First-principles data

LiAcPuTe3 (lithium actinium plutonium telluride) (P21/m); r²SCAN+rVV10; number of electrons in occupied 6d states per Ac atom 2.0; number of electrons in occupied 5f states per Ac atom 0.4; occupied Ac 5f band center relative to the valence band maximum -4.00 eV; number of electrons in occupied 6d states per Pu atom 2.0; number of electrons in occupied 5f states per Pu atom 5.7; occupied Pu 5f band center relative to the valence band maximum -0.55 eV
lithium gallate (Pna21); BLYP; lattice parameter a 5.500 Å; b-axis lattice constant 6.472 Å; c 5.134 Å [experimental value: a = 5.406, c = 5.013 Å (on the paper's own axes)]
AuCr(SO4)2 (C2/m); r²SCAN+U; hole effective mass along b 7.1 m_0; effective mass of holes at 20° to the ab-plane normal 8.3 m_0; hole mass 20° off the a-axis 24 m_0
MgMnBr6 (magnesium manganese bromide) (P312); hybrid DFT (HSE06) (remark: doubtful: it includes the strain energy of another functional's geometry); formation energy -0.89 eV atom⁻¹
Ba3P14 (barium phosphide) (P21/c), (010) facet, a half layer of Ba termination above P; DFT (r2SCAN); energy of occupied surface states above the valence band maximum 0.15 eV; average surface stress (f_xx + f_yy)/2 (positive in tension) -0.1 N/m
AcPaMoO6 (Pc); DFT (r2SCAN); average Bader charge of Ac 2.30 e; average Bader charge of Pa 2.90 e; average Bader charge of Mo 2.26 e; average Bader charge of O -1.24 e
ScMg5In2 (Amm2); DFT (r2SCAN); ω_p 4.45 eV; √⟨v_F²⟩ 6.27 ×10⁵ m/s; resistivity–mean free path product (ρλ) 16.9 ×10⁻¹⁶ Ω m²; smallest principal plasma frequency 4.20 eV; largest intraband plasma frequency 4.67 eV; ρ_0λ along the best axis 16.3 ×10⁻¹⁶ Ω m²
ScGaAl2O6 (P-3m1); hybrid DFT (HSE06); calculated bandgap 5.16 eV